First-principles data

r2SCAN+rVV10 shifted to the HSE06 gap predicts that Cs4Na2BiP (P-6m2) has a theoretical onset above band gap of 0.40 eV, an onset of direct absorption at 10 per μm of 1.72 eV, a direct absorption at 589 nm of 39 per μm and an efficiency of an ideal solar cell 0.5 μm thick by direct absorption of 19.7 %.

DFT-LDA gives a neutral Ga vacancy (site 2 of 3) in Ga3Al3PAs5 (P1) (24-atom cell, from the pure elements) (remark: doubtful: it includes the strain energy of another functional's geometry) a defect formation energy of 3.44 eV.

GGA-PBEsol predicts that ZrV4As2 (P4_2/mnm) has a volume of 15.0 Å³/atom.

rev-vdW-DF2 gives the (10-10) surface of Hf2N (P-3m1) (16.7 Å film) (remark: doubtful: it includes the strain energy of another functional's geometry) a surface energy of 2.80 J/m2.

r²SCAN predicts that zinc silicate (Pbca) has an electron mass (along a) of 0.36 m_e, an electron mass (along c) of 0.37 m_e and an electron mass (along b) of 0.40 m_e.

r²SCAN predicts that Ca2MgWO6 (C2/m) has a cohesive energy with spin-orbit coupling of 6.04 eV/atom.

r²SCAN predicts that Ta3Mn8Si (P3m1) has a net moment of 0.00 μB/atom.

r2SCAN+U+rVV10 predicts that Cs3NaV2Cl9 (C2/m) has an energy above hull of 33 meV/atom and a density of 3.54 g/cm³.

r2SCAN with spin–orbit coupling predicts that p-type transport in indium(III) chloride (C2/m) has a highest power factor over relaxation time (300 K) of 16 ×10¹⁰ W/(m K² s), a highest power factor over relaxation time (600 K) of 24 ×10¹⁰ W/(m K² s) and a highest power factor over relaxation time (900 K) of 25 ×10¹⁰ W/(m K² s).

r²SCAN predicts that Ba3Zn3Al (Cmcm) has an interband ε2 (3 eV) of 7.5 and an interband ε2 (5 eV) of 4.0.

BLYP gives NaScCdH6 (P-6) a theoretical smallest direct gap of 3.064 eV.

r²SCAN predicts that CaYPt4 (F-43m) has an interband ε2 (3 eV) of 13 and an interband ε2 (5 eV) of 5.5.

r2SCAN+rVV10 predicts that AgScNpSe4 (Imma) has a distance to the next valence band of its spin of 0.02 eV.

r²SCAN predicts that Ca2GeAs2 (P2_1/c) has a theoretical least direct gap of 0.94 eV.

r2SCAN with HSE06 band edges predicts that the O vacancy (VO) in K4(H2P2O7)2·H2O (C2/c) (Wyckoff 4e, x = 0, y = 0.5, z = 0.25) (remark: further charges may be stable) has a transition level above valence band (+2/0) of 2.54 eV and a transition level below conduction band (+2/0) of 4.58 eV.

vdW-DF2 gives a neutral Pb-on-In antisite in a sheet of In2PbF4 (28-atom cell) (remark: doubtful) a net spin moment of the cell of 0.333 μB and a largest spin moment on one atom of 0.065 μB.

GGA-PBEsol predicts that ordered Cs2Te0.5Se0.5S2 (Cm) has a longitudinal speed of sound in a polycrystal of 2.504 km/s, a transverse speed of sound in a polycrystal of 1.443 km/s and an elastic Debye temperature of 147.6 K.

r²SCAN gives the (110) surface of CoMn4O8 (C2/m) (ending in O over O and CoMn2) a work function of 6.52 eV.

r²SCAN gives SrBi2SnO6 (R3) an electron density of states mass of 3.2 m_e, an effective density of conduction states at 300 K of 1.4e+20 per cm³, a distance to the next conduction band of 0.55 eV, a hole mass of 13 m_e, a hole density of states mass of 16 m_e and an effective density of valence states at 300 K of 1.7e+21 per cm³.

HSE gives Nd3IrO7 (Pm) (remark: 4f moments left out) a sizes of the largest moments within atomic spheres (Ir) of 0.87 μB and a sizes of the largest moments within atomic spheres (O) of 0.24 μB.

r2SCAN+rVV10 gives a K2NaGaP2(101) slab (Ibam) (top layer P, then K2NaGa, from the bulk band edges) a surface electron affinity of 1.76 eV.

r²SCAN gives a Nb dopant on a Sn site (NbSn) in stannite-type Cu2HgSnSe4 (substitution level 1/4) (remark: doubtful: the moment doesn't fit the electron count, so bands are partly filled on this k-mesh) a net spin moment of the cell of 0.557 μB and a largest spin moment on one atom of 0.366 μB.

r²SCAN predicts that Mg2Hg2Pb3GeAs8 (C2) has a mean distance from Pb to its 4 nearest neighbours of 2.714 Å and a mean distance from Ge to its 4 nearest neighbours of 2.470 Å.

r2SCAN+rVV10 with HSE06 band edges gives a K dopant on a Ba site (KBa) in BaAgAs (P6_3/mmc) (optimal growth conditions for forming the defect) a formation energy with Fermi level at valence band top (charge 0) of 0.00 eV and a formation energy with Fermi level at valence band top (charge -1) of 0.00 eV.

r²SCAN gives TlAg2InCl6 (R-3) a mean electron mass of 0.58 m_e.

HSE gives BaGaGeH (P3m1) a theoretical widest gap near the Fermi level of 0.881 eV and a theoretical gap between filled and empty levels of 0.881 eV.

GGA-PBEsol predicts that Sc2Co2MnFeGe4 (C222) (remark: not the ground state) has a volume of 14.6 Å³/atom.

r²SCAN predicts that a dilute Mo dopant in ZrSn2 (Fddd) (remark: it replaces Zr; with a chemical potential of -1.31 eV for the replaced atom) has a heat of solution from its element of 0.96 eV.

r²SCAN gives Mg2TiRh2 (Cmmm) an interband ε2 (3 eV) of 16 and an interband ε2 (5 eV) of 7.2.

r2SCAN+DMFT at 600 K, paramagnetic gives CrTh2N3 (Immm) (double counting: following, bands: r2scan, kelvin: 600) a paramagnet's gap by DMFT of 0.0 eV, a paramagnet's largest lasting local moment along one axis by DMFT of 2.58 μB and a largest instantaneous local moment along one axis by DMFT of 2.94 μB.

HSE gives CaV2O6 (C2/m) (-0.5% uniaxial strain along [010]) a theoretical smallest direct gap of 4.640 eV, an energy relative to the unstrained cell of 0.205 meV/atom and a uniaxial stress, positive in tension of -0.759 GPa.

r²SCAN predicts that Nb2(PO4)3 (C2/c) has an elastic constant (C11) of 191 GPa, an elastic constant (C12) of 86.9 GPa, an elastic constant (C13) of 75.8 GPa, an elastic constant (C22) of 172 GPa, an elastic constant (C23) of 73.8 GPa and an elastic constant (C33) of 69.0 GPa.